DFT results

We ran HSE06 on CaAu₅Ga₂ (Immm) (remark: doubtful: it includes the strain energy of another functional's geometry) and found that its energy of formation is -0.36 eV per atom. We ran r2SCAN on Sr₂CuAu₄Sn₃ (P4̄m2) and found that its energy of formation is -0.53 eV per atom. We ran r2SCAN on Sr2FeO4 (I4/mmm) and found that its energy of formation is -2.53 eV per atom. When Ca₃Zn₈Al₃ (Immm) is calculated with r2SCAN, the energy of formation is -0.29 eV per atom.